Within HSE06 + spin-orbit coupling, n-type carriers in Al3AsTe3 (Cm) is found to have a peak thermoelectric power factor per relaxation time at room temperature of 10 ×10¹⁰ W/(m K² s), a peak thermoelectric power factor per relaxation time at 600 K of 32 ×10¹⁰ W/(m K² s) and a peak thermoelectric power factor per relaxation time at 900 K of 65 ×10¹⁰ W/(m K² s).
Within HSE06 + spin-orbit coupling, holes in Sr4Ta2O9 (P63/m) (remark: The holes are so heavy that they may hop rather than move in bands, which the calculation assumes) is found to have a peak thermoelectric power factor per relaxation time at room temperature of 9.9 ×10¹⁰ W/(m K² s), a peak thermoelectric power factor per relaxation time at 600 K of 9.4 ×10¹⁰ W/(m K² s) and a peak thermoelectric power factor per relaxation time at 900 K of 9.0 ×10¹⁰ W/(m K² s).
Within HSE06 + spin-orbit coupling, holes in K2Ni3S4 (Fddd) is found to have a peak thermoelectric power factor per relaxation time at room temperature of 17 ×10¹⁰ W/(m K² s), a peak thermoelectric power factor per relaxation time at 600 K of 30 ×10¹⁰ W/(m K² s) and a peak thermoelectric power factor per relaxation time at 900 K of 38 ×10¹⁰ W/(m K² s).
N-type carriers in SnGeS3 (P2_1/c) was studied in r2SCAN + spin-orbit coupling, where its peak thermoelectric power factor per relaxation time at room temperature equals 13 ×10¹⁰ W/(m K² s), its peak thermoelectric power factor per relaxation time at 600 K equals 32 ×10¹⁰ W/(m K² s) and its peak thermoelectric power factor per relaxation time at 900 K equals 46 ×10¹⁰ W/(m K² s).
Within HSE06 + spin-orbit coupling, holes in Mg4Se3S (R3m) is found to have a maximum PF/τ at room temperature with a Seebeck coefficient of at least 100 μV/K in magnitude of 3.2 ×10¹⁰ W/(m K² s).
N-type carriers in Li4Sr3Sb4 (Immm) was studied in HSE06 + spin-orbit coupling, where its peak thermoelectric power factor per relaxation time at room temperature equals 3.6 ×10¹⁰ W/(m K² s), its peak thermoelectric power factor per relaxation time at 600 K equals 9.9 ×10¹⁰ W/(m K² s) and its peak thermoelectric power factor per relaxation time at 900 K equals 15 ×10¹⁰ W/(m K² s).
N-type carriers in GeAsP (P2_1) was studied in HSE06 + spin-orbit coupling, where its maximum PF/τ at 600 K with a Seebeck coefficient of at least 100 μV/K in magnitude equals 25 ×10¹⁰ W/(m K² s) and its maximum PF/τ at 900 K with a Seebeck coefficient of at least 100 μV/K in magnitude equals 50 ×10¹⁰ W/(m K² s).
Within HSE06 + spin-orbit coupling, n-type carriers in ZnAlBS4 (I-4) is found to have a peak thermoelectric power factor per relaxation time at room temperature of 9.3 ×10¹⁰ W/(m K² s), a peak thermoelectric power factor per relaxation time at 600 K of 27 ×10¹⁰ W/(m K² s) and a peak thermoelectric power factor per relaxation time at 900 K of 50 ×10¹⁰ W/(m K² s).